First-principles data

## FrB3O5 (space group C2/c, monoclinic)
r2SCAN results
unit cell volume (72 atoms): 871.9 Å³